Q: What does DFT (r2SCAN) give for stillwellite-type BaBPO5 (remark: signs depend on the cell's orientation)?
A: The electronic EO coefficient r11^el is -0.01 pm/V and the electronic EO coefficient r41^el is 0.00 pm/V.

Task: estimate the r2SCAN and r2SCAN+U result for SrNiTeO6 [P312] (remark: signs depend on the cell's orientation).
Answer: electronic EO coefficient r22^el -1.83 pm/V and electronic EO coefficient r41^el 0.00 pm/V

Task: estimate the r2SCAN and r2SCAN+rVV10 result for ZnBeTe2 [R3m] (remark: signs depend on the cell's orientation).
Answer: electronic EO coefficient r33^el -2.16 pm/V, electronic EO coefficient r22^el 1.45 pm/V, electronic EO coefficient r51^el 0.95 pm/V and electronic EO coefficient r13^el 0.97 pm/V

Q: What does r2SCAN and r2SCAN+rVV10 give for Mg2CdTeSe2 [Cmc2_1] (remark: signs depend on the cell's orientation)?
A: The electronic EO coefficient r33^el is -1.74 pm/V, the electronic EO coefficient r42^el is 0.84 pm/V, the electronic EO coefficient r23^el is 0.86 pm/V, the electronic EO coefficient r51^el is 0.84 pm/V and the electronic EO coefficient r13^el is 0.86 pm/V.

Task: estimate the DFT (r2SCAN) result for Ag4HgGe2S7 [Cc] (remark: signs depend on the cell's orientation).
Answer: electronic EO coefficient r33^el 3.09 pm/V, electronic EO coefficient r21^el 2.63 pm/V, electronic EO coefficient r62^el 2.45 pm/V, electronic EO coefficient r51^el -1.98 pm/V, electronic EO coefficient r13^el -2.03 pm/V and electronic EO coefficient r23^el 0.28 pm/V

Q: What does DFT (r2SCAN) give for TiSnO4 [Cm] (remark: signs depend on the cell's orientation)?
A: The electronic EO coefficient r33^el is 0.71 pm/V, the electronic EO coefficient r42^el is 0.39 pm/V, the electronic EO coefficient r11^el is -0.38 pm/V, the electronic EO coefficient r62^el is -0.16 pm/V, the electronic EO coefficient r13^el is 0.13 pm/V and the electronic EO coefficient r51^el is 0.19 pm/V.

Q: What does r2SCAN and r2SCAN+rVV10 give for BaAg2GeSe2S2 [C2] (remark: signs depend on the cell's orientation)?
A: The electronic EO coefficient r12^el is 1.25 pm/V, the electronic EO coefficient r32^el is -1.36 pm/V, the electronic EO coefficient r43^el is -1.35 pm/V, the electronic EO coefficient r61^el is 1.20 pm/V, the electronic EO coefficient r22^el is 0.29 pm/V and the electronic EO coefficient r63^el is -0.11 pm/V.

Q: What does r2SCAN and r2SCAN+rVV10 give for BiAsN [Cm] (remark: signs depend on the cell's orientation)?
A: The electronic EO coefficient r21^el is 6.26 pm/V, the electronic EO coefficient r62^el is 6.22 pm/V, the electronic EO coefficient r11^el is -6.22 pm/V, the electronic EO coefficient r31^el is -4.14 pm/V, the electronic EO coefficient r53^el is -1.35 pm/V and the electronic EO coefficient r33^el is 0.74 pm/V.

Task: estimate the DFT (r2SCAN) result for InAl2F9 [P321] (remark: signs depend on the cell's orientation).
Answer: electronic EO coefficient r41^el 0.00 pm/V and electronic EO coefficient r11^el -0.21 pm/V

Q: What does r2SCAN and r2SCAN+rVV10 give for KZnAs [P-6m2] (remark: signs depend on the cell's orientation)?
A: The electronic EO coefficient r22^el is -4.03 pm/V.

Task: estimate the DFT (r2SCAN) result for Li2BaSiO4 [P6_3cm] (remark: signs depend on the cell's orientation).
Answer: electronic EO coefficient r33^el 0.96 pm/V, electronic EO coefficient r51^el -0.25 pm/V and electronic EO coefficient r13^el -0.25 pm/V

Task: estimate the DFT (r2SCAN) result for Ca4GeS5 [I4] (remark: signs depend on the cell's orientation).
Answer: electronic EO coefficient r33^el -2.56 pm/V, electronic EO coefficient r51^el -0.64 pm/V, electronic EO coefficient r41^el 0.00 pm/V and electronic EO coefficient r13^el -0.63 pm/V

Q: What does DFT (r2SCAN) give for sulvanite-type Cu3VSe4 (remark: signs depend on the cell's orientation)?
A: The electronic EO coefficient r41^el is 0.42 pm/V.